First-principles data

We ran DFT-r2SCAN on SnGeS3Se (Ima2) and found that its conventional cell volume is 542.8 Å³, its number of formula units Z is 4 and its volume per atom is 22.62 Å³.

When TiAl (Pmma) is calculated with SevenNet-0 (machine-learned potential), the volume of the conventional unit cell is 65.16 Å³ and the number of formula units Z is 2.

When Rh3AgGa2 (P2/m) is calculated with r2SCAN+SOC, the volume of the conventional unit cell is 85.05 Å³ and the number of atoms in the cell is 6.

We ran SevenNet-l3i5 (machine-learned potential) on NiCu3 (Pmmm) and found that its unit-cell volume (4 atoms) is 45.81 Å³ and its volume per atom is 11.45 Å³.